r²SCAN+rVV10 gives C14H10IN in Cc an effective electron mass at 14° to the [10−1] direction of 4.4 m_e, an effective electron mass at 4° to the [101] direction of 5.5 m_e and an electron effective mass along b of 36 m_e.

r²SCAN+rVV10 gives C18H16FNO2 in No. 4 an electron effective mass along b of 6.5 m_e.

r2SCAN predicts that CaY2PtO6 in No. 14 has an electron effective mass along b of 1.5 m_e, a me*[100] of 3.1 m_e and an effective mass of electrons along the ab-plane normal of 16 m_e.

r²SCAN+rVV10 predicts that Rb2ZrBr4F2 in No. 12 has an effective electron mass at 4° to the ab-plane normal of 1.5 m_e and an electron effective mass along b of 1.5 m_e.

r²SCAN+rVV10 predicts that BiPCl in C2/m has an electron effective mass along b of 0.21 m_e, an effective electron mass at 3° to the [10−1] direction of 0.54 m_e and an effective electron mass at 13° to the [101] direction of 1.1 m_e.

r²SCAN+U+rVV10 predicts that Rb3K3MnBr8 in No. 166 has an electron eff. mass (ab plane) of 0.44 m_e and a c-axis electron effective mass of 0.43 m_e.

r2SCAN predicts that MgHg(SeO4)2 in No. 12 has an effective electron mass at 18° to the [101] direction of 0.44 m_e, an electron effective mass along b of 0.47 m_e and a me* at 20° from c of 0.60 m_e.

r²SCAN+rVV10 predicts that C15H19NO3 in No. 4 has a me*[100] of 8.6 m_e and an electron effective mass along b of 23 m_e.

r2SCAN gives PrDyS3 in Pnma an electron effective mass along b of 0.38 m_e, a c-axis electron effective mass of 0.39 m_e and a me*[100] of 0.43 m_e.

r2SCAN gives Zr2FePtSb2 in No. 122 an electron eff. mass (ab plane) of 2.1 m_e and a c-axis electron effective mass of 2.1 m_e.

r2SCAN gives Rb3H3As2O8 in No. 1 a me* at 10° from c of 0.49 m_e, a me* at 14° from the (010) plane normal of 0.51 m_e and an electron effective mass at 13° from the a axis of 0.53 m_e.

r²SCAN+rVV10 gives Ca3Sb2 in No. 164 an electron eff. mass (ab plane) of 0.75 m_e and a c-axis electron effective mass of 0.53 m_e.

r2SCAN predicts that RbTlSnF6 in P-31c has an electron eff. mass (ab plane) of 1.9 m_e and a c-axis electron effective mass of 0.35 m_e.

r²SCAN+rVV10 gives C20H20CuF6N4P in No. 82 an electron eff. mass (ab plane) of 4.2 m_e and a c-axis electron effective mass of 11 m_e.

r²SCAN+rVV10 predicts that CeYBr3 in No. 12 has an effective electron mass at 13° to the [101] direction of 39 m_e and an electron effective mass along b of 47 m_e.

r2SCAN gives Cs2Th(BO3)2 in No. 166 an electron eff. mass (ab plane) of 0.97 m_e and a c-axis electron effective mass of 0.73 m_e.

r2SCAN gives Rb4GeSiO6 in No. 8 an electron effective mass at 2° from the a axis of 0.44 m_e, an effective electron mass at 2° to the ab-plane normal of 0.46 m_e and an electron effective mass along b of 0.47 m_e.

r2SCAN gives TlBi2O4Br in No. 123 an electron eff. mass (ab plane) of 0.26 m_e and a c-axis electron effective mass of 0.53 m_e.

r²SCAN+U predicts that Na2LiCoF6 in No. 87 has an electron eff. mass (ab plane) of 8.7 m_e and a c-axis electron effective mass of 6.2 m_e.

r2SCAN predicts that Rb3Li2AuF9 in No. 164 has an electron eff. mass (ab plane) of 5.4 m_e.

r²SCAN+rVV10 predicts that Rb3Dy2HoS6 in No. 12 has a me*[100] of 0.48 m_e, an electron effective mass along b of 0.48 m_e and an effective mass of electrons along the ab-plane normal of 0.66 m_e.

r2SCAN gives Ca(OH)Br in No. 186 an electron eff. mass (ab plane) of 0.39 m_e and a c-axis electron effective mass of 0.35 m_e.

r²SCAN+U+rVV10 gives RbCaTiCl6 in C2/c an effective electron mass at 2° to the a* axis of 16 m_e and an electron effective mass along b of 42 m_e.

r²SCAN+rVV10 gives C17H10N4O5 in No. 15 a me* at 3° from c of 1.7 m_e, an effective electron mass at 3° to the a* axis of 46 m_e and an electron effective mass along b of 48 m_e.